Calculated properties

At the embedded-cluster CASCI(3,5) on r2SCAN orbitals level, Cs₂NaInCl₆:Mo³⁺ under a pressure of 2 GPa shows a ²E excitation energy of 1.255 eV, an E_Stokes(⁴T_2) of 0.540 eV and an emission energy of 1.255 eV.